DFT (LDA) predicts that Li2ClBr (space group R-3m) has a unit-cell volume (hexagonal axes) of 206.9 Å³ and a number of formula units Z of 3.
hybrid DFT (HSE06) predicts that CaHBO3 (space group P21) has a volume of the unit cell of 130.7 Å³, a number of formula units Z of 2 and a volume per atom of 10.89 Å³.
DFT-PBE gives FePd (iron palladium) (space group No. 221) (remark: not the ground state) a conventional cell volume of 28.51 Å³, a number of formula units Z of 1 and a volume per atom of 14.25 Å³.
DFT-PBEsol gives Ca2ScNbO6 (space group No. 25) a unit cell volume of 130.9 Å³ and a number of atoms in the cell of 10.
SevenNet-0 (machine-learned potential) predicts that CaLa2O4 (space group Fd-3m) has a conventional cell volume (56 atoms) of 1054 Å³.
DFT (r2SCAN) gives Ti6HfAl (space group No. 187) a unit-cell volume (8 atoms) of 141.6 Å³.
r²SCAN+rVV10 predicts that BaPbSnCl6 (space group No. 102) has a volume of the conventional unit cell (18 atoms) of 618.1 Å³.
DFT (r2SCAN) predicts that Zr2In2Pb5C (space group No. 166) has a unit cell volume (hexagonal axes) of 753.6 Å³ and a number of formula units Z of 3.
HSE03 predicts that Cd3HgSe4 (space group No. 221) has a unit-cell volume of 185.6 Å³, a number of formula units Z of 1 and a volume per atom of 23.20 Å³.
DFT-PBE gives Ir3Pt (space group No. 221) a cell volume of 59.10 Å³ and a number of formula units Z of 1.
DFT-PBEsol predicts that Zn2Ge2P2SbAs (space group No. 1) has a unit cell volume of 177.7 Å³ and a number of formula units Z of 1.
r²SCANh predicts that Lu3SbO7 (space group No. 63) has a conventional cell volume (44 atoms) of 552.2 Å³ and a volume per atom of 12.55 Å³.
DFT-PBEsol gives Y6Cu6InGe2 (space group No. 12) a volume of the conventional unit cell (30 atoms) of 586.2 Å³.
r²SCAN+rVV10 predicts that MgAl2Te4 (space group No. 166) has a unit cell volume (hexagonal axes) of 649.9 Å³ and a number of atoms in the cell of 21.
r²SCAN+rVV10 predicts that LuGaI (space group No. 164) has a volume of the conventional unit cell (Z = 2) of 163.4 Å³.
PET-OMAD-S (machine-learned potential) gives Ba4TeSI2 (space group No. 65) a cell volume V of 602.0 Å³ and a number of atoms in the cell of 16.
hybrid DFT (HSE06) gives NbFe4Pd (space group F-43m) a cell volume of 330.1 Å³ and a number of atoms in the cell of 24.
DFT-PBEsol predicts that Ni4AgIn (space group No. 65) has a unit cell volume of 153.9 Å³ and a number of atoms in the cell of 12.
DFT-PBEsol gives Mg4Rh7Ge6 (space group Im-3m) a unit cell volume of 519.9 Å³ and a number of atoms in the cell of 34.
DFT (r2SCAN) gives Li2Se2O5 (space group No. 5) a cell volume (Z = 2) of 269.8 Å³ and a volume per atom of 14.99 Å³.
DFT-PBEsol predicts that HgNi (space group No. 221) has a unit cell volume (Z = 1) of 29.47 Å³.
PET-MAD-S 1.6 (machine-learned potential) gives Ta4C3P (space group R-3m) a unit-cell volume (hexagonal axes, Z = 3) of 296.3 Å³.
r²SCAN+D3(BJ) predicts that Mo2VReS8 (space group Imm2) has a unit cell volume (24 atoms) of 420.4 Å³.
DFT-PBEsol predicts that Y4P3Sb (space group No. 65) has a conventional cell volume of 376.2 Å³ and a number of formula units Z of 2.